When Ag2Au2La [#139] is calculated with optB88-vdW, the cell volume is 227.1 Å³ and the number of formula units Z is 2.
When Ge3Te4 [C2/m] is calculated with DFT (LDA), the conventional cell volume (14 atoms) is 380.6 Å³.